## La2ZnS4 (Pnma), T/K = 600
r2SCAN+rVV10 results
κ_lat (a axis): 0.86 W/m-K
κL,b: 1.4 W/m-K
lattice thermal conductivity along the c axis: 1.1 W/m-K

## Sr4Te3Se (P2/c), at 300 K
r2SCAN+rVV10 results
phonon thermal conductivity (κph): 5.4 W/m-K
phonon thermal conductivity of the isotopically pure crystal: 5.5 W/m-K
lattice thermal conductivity of a polycrystal with 100 nm grains: 3.6 W/m-K
lattice thermal diffusivity αL: 4.7 mm²/s
volumetric specific heat at constant volume: 1.15 MJ/(m³ K)
heat-capacity-weighted relative anharmonic linewidth (% of phonon frequency): 1.0

## AsP (R-3m), T/K = 300
r2SCAN+rVV10 results
remark: metallic, and in good metals electrons carry most of the heat; the lattice part leaves out scattering by electrons, so may be too high
κ_lat (a axis): 30 W/m-K
κL,b: 30 W/m-K
lattice thermal conductivity along the c axis: 1.4 W/m-K

## Cu2SnS3 (Cmc21), at 300 K
r2SCAN results
phonon thermal conductivity (κph): 7.1 W/m-K
phonon thermal conductivity of the isotopically pure crystal: 7.1 W/m-K
lattice thermal conductivity of a polycrystal with 100 nm grains: 3.2 W/m-K
lattice thermal diffusivity αL: 3.7 mm²/s
volumetric specific heat at constant volume: 1.90 MJ/(m³ K)
heat-capacity-weighted relative anharmonic linewidth (% of phonon frequency): 2.3
lab value: Cu2SnS3 (phase not stated): thermal conductivity = 2.8 W/(m K) (polycrystal, 298 K)

## FePt2O6 (P-31m), T/K = 300
r2SCAN results
remark: metallic, and in good metals electrons carry most of the heat; the lattice part leaves out scattering by electrons, so may be too high
κ_lat (a axis): 11 W/m-K
κL,b: 11 W/m-K
lattice thermal conductivity along the c axis: 6.3 W/m-K

## Ba3CaS4 (Cmmm), T/K = 300
r2SCAN+rVV10 results
κ_lat (a axis): 4.0 W/m-K
κL,b: 3.5 W/m-K
lattice thermal conductivity along the c axis: 4.2 W/m-K

## PrSF (P4/nmm), T/K = 600
r2SCAN results
phonon thermal conductivity (κph): 2.7 W/m-K
phonon thermal conductivity of the isotopically pure crystal: 2.7 W/m-K
lattice thermal conductivity of a polycrystal with 100 nm grains: 2.2 W/m-K
lattice thermal diffusivity αL: 1.2 mm²/s
volumetric specific heat at constant volume: 2.19 MJ/(m³ K)
heat-capacity-weighted relative anharmonic linewidth (% of phonon frequency): 4.4

## Sr2O(CN2) (R-3m), T/K = 300
r2SCAN results
κ_lat (a axis): 4.1 W/m-K
κL,b: 4.1 W/m-K
lattice thermal conductivity along the c axis: 5.4 W/m-K

## BaCa(SeO4)2 (R-3), at 300 K
r2SCAN results
κ_lat (a axis): 1.6 W/m-K
κL,b: 1.6 W/m-K
lattice thermal conductivity along the c axis: 1.5 W/m-K

## FeIr3 (Pm-3m), T/K = 600
r2SCAN results
remark: metallic, and in good metals electrons carry most of the heat; by PBEsol, their part is 37 W/(m K) at 300 K; the lattice part leaves out scattering by electrons, so may be too high
phonon thermal conductivity (κph): 3.9 W/m-K
phonon thermal conductivity of the isotopically pure crystal: 3.9 W/m-K
lattice thermal conductivity of a polycrystal with 100 nm grains: 3.0 W/m-K
lattice thermal diffusivity αL: 1.3 mm²/s
volumetric specific heat at constant volume: 2.97 MJ/(m³ K)
heat-capacity-weighted relative anharmonic linewidth (% of phonon frequency): 3.5

## CaMgGe2O6 (C2/c), T/K = 600
r2SCAN results
phonon thermal conductivity (κph): 2.3 W/m-K
phonon thermal conductivity of the isotopically pure crystal: 2.3 W/m-K
lattice thermal conductivity of a polycrystal with 100 nm grains: 2.1 W/m-K
lattice thermal diffusivity αL: 0.75 mm²/s
volumetric specific heat at constant volume: 3.09 MJ/(m³ K)
heat-capacity-weighted relative anharmonic linewidth (% of phonon frequency): 4.9

## boron carbide (Cm), T/K = 300
r2SCAN results
phonon thermal conductivity (κph): 150 W/m-K
phonon thermal conductivity of the isotopically pure crystal: 180 W/m-K
lattice thermal conductivity of a polycrystal with 100 nm grains: 39 W/m-K
lattice thermal diffusivity αL: 65 mm²/s
volumetric specific heat at constant volume: 2.38 MJ/(m³ K)
heat-capacity-weighted relative anharmonic linewidth (% of phonon frequency): 0.18
lab value: B4C (R-3m): thermal conductivity = 27.2 W/(m K) (293 K)

## α-zirconium oxyphosphate (C2/m), T/K = 600
r2SCAN results
phonon thermal conductivity (κph): 2.6 W/m-K
phonon thermal conductivity of the isotopically pure crystal: 2.6 W/m-K
lattice thermal conductivity of a polycrystal with 100 nm grains: 2.2 W/m-K
lattice thermal diffusivity αL: 0.96 mm²/s
volumetric specific heat at constant volume: 2.70 MJ/(m³ K)
heat-capacity-weighted relative anharmonic linewidth (% of phonon frequency): 4.8

## Cu2HgSiTe2S2 (C2), T/K = 300
r2SCAN results
phonon thermal conductivity (κph): 1.3 W/m-K
phonon thermal conductivity of the isotopically pure crystal: 1.3 W/m-K
lattice thermal conductivity of a polycrystal with 100 nm grains: 0.78 W/m-K
lattice thermal diffusivity αL: 0.76 mm²/s
volumetric specific heat at constant volume: 1.65 MJ/(m³ K)
heat-capacity-weighted relative anharmonic linewidth (% of phonon frequency): 3.4

## CuGeS3 (P21/m), at 300 K
r2SCAN+rVV10 results
remark: metallic, and in good metals electrons carry most of the heat; the lattice part leaves out scattering by electrons, so may be too high
κ_lat (a axis): 4.7 W/m-K
κL,b: 13 W/m-K
lattice thermal conductivity along the c axis: 0.91 W/m-K

## Ca2MoO5 (C2), T/K = 300
r2SCAN results
phonon thermal conductivity (κph): 5.0 W/m-K
phonon thermal conductivity of the isotopically pure crystal: 5.0 W/m-K
lattice thermal conductivity of a polycrystal with 100 nm grains: 3.5 W/m-K
lattice thermal diffusivity αL: 2.3 mm²/s
volumetric specific heat at constant volume: 2.12 MJ/(m³ K)
heat-capacity-weighted relative anharmonic linewidth (% of phonon frequency): 2.4

## kesterite copper magnesium tin selenide, T/K = 300
r2SCAN results
κ_lat (a axis): 4.5 W/m-K
κL,b: 4.5 W/m-K
lattice thermal conductivity along the c axis: 4.7 W/m-K

## stannite copper cadmium germanium sulfide, T/K = 300
r2SCAN results
κ_lat (a axis): 5.5 W/m-K
κL,b: 5.5 W/m-K
lattice thermal conductivity along the c axis: 4.1 W/m-K

## Ba2CrNbO6 (P63/mmc), T/K = 600
r2SCAN+U results
κ_lat (a axis): 2.8 W/m-K
κL,b: 2.8 W/m-K
lattice thermal conductivity along the c axis: 2.7 W/m-K

## Ag2CuMnO4 (P2/m), T/K = 300
r2SCAN+U results
κ_lat (a axis): 6.6 W/m-K
κL,b: 20 W/m-K
lattice thermal conductivity along the c axis: 14 W/m-K

## TlLuTe2 (R-3m), T/K = 300
r2SCAN+rVV10 results
κ_lat (a axis): 1.4 W/m-K
κL,b: 1.4 W/m-K
lattice thermal conductivity along the c axis: 1.2 W/m-K

## Ga4Sb3As (I-42m), T/K = 600
r2SCAN+rVV10 results
phonon thermal conductivity (κph): 9.7 W/m-K
phonon thermal conductivity of the isotopically pure crystal: 9.8 W/m-K
lattice thermal conductivity of a polycrystal with 100 nm grains: 4.8 W/m-K
lattice thermal diffusivity αL: 6.4 mm²/s
volumetric specific heat at constant volume: 1.52 MJ/(m³ K)
heat-capacity-weighted relative anharmonic linewidth (% of phonon frequency): 1.3

## chalcopyrite-type CuPN2, T/K = 600
r2SCAN results
phonon thermal conductivity (κph): 6.3 W/m-K
phonon thermal conductivity of the isotopically pure crystal: 6.3 W/m-K
lattice thermal conductivity of a polycrystal with 100 nm grains: 3.6 W/m-K
lattice thermal diffusivity αL: 1.7 mm²/s
volumetric specific heat at constant volume: 3.74 MJ/(m³ K)
heat-capacity-weighted relative anharmonic linewidth (% of phonon frequency): 4.8

## BaPd2O3 (I41/amd), T/K = 300
r2SCAN results
κ_lat (a axis): 3.8 W/m-K
κL,b: 3.8 W/m-K
lattice thermal conductivity along the c axis: 3.3 W/m-K

## BaMn(PO4)2 (C2/m), T/K = 300
r2SCAN+U results
phonon thermal conductivity (κph): 3.3 W/m-K
phonon thermal conductivity of the isotopically pure crystal: 3.3 W/m-K
lattice thermal conductivity of a polycrystal with 100 nm grains: 2.7 W/m-K
lattice thermal diffusivity αL: 1.6 mm²/s
volumetric specific heat at constant volume: 2.08 MJ/(m³ K)
heat-capacity-weighted relative anharmonic linewidth (% of phonon frequency): 2.3

## potassium electro-sodalite (K4Al3Si3O12), T/K = 300
r2SCAN results
remark: metallic, and in good metals electrons carry most of the heat; the lattice part leaves out scattering by electrons, so may be too high
phonon thermal conductivity (κph): 2.1 W/m-K
phonon thermal conductivity of the isotopically pure crystal: 2.1 W/m-K
lattice thermal conductivity of a polycrystal with 100 nm grains: 1.8 W/m-K
lattice thermal diffusivity αL: 1.3 mm²/s
volumetric specific heat at constant volume: 1.59 MJ/(m³ K)
heat-capacity-weighted relative anharmonic linewidth (% of phonon frequency): 3.1

## Ba2MoO3F4 (Cc), at 300 K
r2SCAN results
κ_lat (a axis): 1.2 W/m-K
κL,b: 1.0 W/m-K
lattice thermal conductivity along the c axis: 1.7 W/m-K

## ZnAlAsS (R3m), T/K = 600
r2SCAN results
κ_lat (a axis): 7.7 W/m-K
κL,b: 7.7 W/m-K
lattice thermal conductivity along the c axis: 7.6 W/m-K

## indium antimonate (Cmmm), T/K = 600
r2SCAN results
κ_lat (a axis): 16 W/m-K
κL,b: 7.8 W/m-K
lattice thermal conductivity along the c axis: 20 W/m-K

## Te2SO7 (Pmn21), T/K = 300
r2SCAN+rVV10 results
phonon thermal conductivity (κph): 1.7 W/m-K
phonon thermal conductivity of the isotopically pure crystal: 1.7 W/m-K
lattice thermal conductivity of a polycrystal with 100 nm grains: 1.4 W/m-K
lattice thermal diffusivity αL: 0.85 mm²/s
volumetric specific heat at constant volume: 2.04 MJ/(m³ K)
heat-capacity-weighted relative anharmonic linewidth (% of phonon frequency): 3.2

## Sr2PrSbO6 (P21/c), T/K = 600
r2SCAN results
κ_lat (a axis): 1.5 W/m-K
κL,b: 1.4 W/m-K
lattice thermal conductivity along the c axis: 1.4 W/m-K

## Ca2Pt3O8 (C2/m), T/K = 300
r2SCAN results
phonon thermal conductivity (κph): 18 W/m-K
phonon thermal conductivity of the isotopically pure crystal: 18 W/m-K
lattice thermal conductivity of a polycrystal with 100 nm grains: 9.3 W/m-K
lattice thermal diffusivity αL: 7.6 mm²/s
volumetric specific heat at constant volume: 2.37 MJ/(m³ K)
heat-capacity-weighted relative anharmonic linewidth (% of phonon frequency): 0.70